Simulation summary

| formula | symmetry | method | result |
|---|---|---|---|
| tetragonal ScTl | P4/mmm | r²SCAN | Sc 3d orbital occupancy per atom 1.8; centroid of the occupied Sc 3d PDOS (E_F = 0) -1.43 eV; Tl 6s orbital occupancy per atom 1.3; centroid of the occupied Tl 6s PDOS (E_F = 0) -7.03 eV; Tl 6p orbital occupancy per atom 2.4; centroid of the occupied Tl 6p PDOS (E_F = 0) -2.52 eV |
| orthorhombic Rb₂TiP₂ | Ibam | r2SCAN+rVV10 | Rb 4p orbital occupancy per atom 6.0; centre of gravity of the occupied Rb 4p states with respect to the top of the valence band -11.95 eV; Ti 3d orbital occupancy per atom 2.7; centre of gravity of the occupied Ti 3d states with respect to the top of the valence band -1.95 eV; P 3p orbital occupancy per atom 4.3; centre of gravity of the occupied P 3p states with respect to the top of the valence band -1.85 eV |
| Ti4TaRu | C2/m | r²SCAN | Ti 3d orbital occupancy per atom 2.9; centroid of the occupied Ti 3d PDOS (E_F = 0) -1.54 eV; Ta 5d orbital occupancy per atom 4.1; centroid of the occupied Ta 5d PDOS (E_F = 0) -1.90 eV; Ru 4d orbital occupancy per atom 7.4; centroid of the occupied Ru 4d PDOS (E_F = 0) -2.92 eV |
| NaLi2AsSe4 | I-42m | r2SCAN+rVV10 | As 4s orbital occupancy per atom 1.5; centre of gravity of the occupied As 4s states with respect to the top of the valence band -12.24 eV; As 4p orbital occupancy per atom 2.9; Se 4p orbital occupancy per atom 4.8; centre of gravity of the occupied Se 4p states with respect to the top of the valence band -1.79 eV |